r2SCAN meta-GGA gives Th3Pt4Sb4 (I-42m) a magnetic moment of 0.00 μB per formula unit.

r²SCAN+rVV10 gives tetragonal FePt2Zn (#123) a magnetic moment of 3.72 μB per formula unit.

DFT-LDA predicts that tetragonal Cd4CoCu3 (#123) (remark: another spin order may be lower) has a magnetic moment of 0.52 μB per formula unit.

r2SCAN meta-GGA predicts that cubic perovskite CsHgCl3 has a magnetic moment of 0.00 μB per formula unit.

r2SCAN meta-GGA predicts that Hf4Pt4InSb3 (P-43m) has a magnetic moment of 0.00 μB per formula unit.

r²SCAN+rVV10 predicts that cubic YOsIrSi (#216) has a magnetic moment of 0.00 μB per formula unit.

r²SCAN+rVV10 predicts that hexagonal NaBa2AgP2 (#187) has a magnetic moment of 0.00 μB per formula unit.

r2SCAN meta-GGA predicts that hexagonal PtGa (#194) has a magnetic moment of 0.00 μB per formula unit.

mBEEF predicts that tetragonal Mn4Fe2AlPb (#139) (remark: another spin order may be lower) has a magnetic moment of 18.19 μB per formula unit.

r2SCAN meta-GGA gives orthorhombic GdCo2In (#51) a magnetic moment of 0.00 μB per formula unit.

r2SCAN meta-GGA predicts that trigonal CrRu3Al2 (#164) (remark: the magnetic order is undecided) has a magnetic moment of 0.00 μB per formula unit.

HSE06 hybrid DFT predicts that raspite (lead tungstate) (#14) has a magnetic moment of 0.00 μB per formula unit.

r2SCAN meta-GGA predicts that Mg3TiO2(BO3)2 (Pmc21) has a magnetic moment of 0.00 μB per formula unit.

r²SCAN+rVV10 gives rhombohedral MgCdTeSe (#160) a magnetic moment of 0.00 μB per formula unit.

r2SCAN meta-GGA predicts that tetragonal ThIr3P (#107) has a magnetic moment of 0.00 μB per formula unit.

DFT-LDA gives triclinic RuCo3Ni2Cu2 (#2) (remark: another spin order may be lower) a magnetic moment of 5.64 μB per formula unit.

r2SCAN meta-GGA gives monoclinic TcP2O7 (#4) a magnetic moment of 0.00 μB per formula unit.

r2SCAN meta-GGA gives monoclinic ZrRuO4 (#13) a magnetic moment of 0.00 μB per formula unit.

PBEsol+SOC predicts that trigonal Fe2Ga2Ge (#164) (remark: not the ground state) has a magnetic moment of 3.22 μB per formula unit.

rev-vdW-DF2 predicts that monoclinic Si2O3S (#5) has a magnetic moment of 0.00 μB per formula unit.

DFT-LDA predicts that orthorhombic PdCoNi4 (#47) (remark: another spin order may be lower) has a magnetic moment of 4.58 μB per formula unit.

r²SCAN+D4 gives orthorhombic BiIrSe3 (#62) a magnetic moment of 0.00 μB per formula unit.

r2SCAN meta-GGA predicts that rhombohedral LiScS2 (#166) has a magnetic moment of 0.00 μB per formula unit.

r2SCAN meta-GGA gives tetragonal Nb7Bi (#129) a magnetic moment of 0.00 μB per formula unit.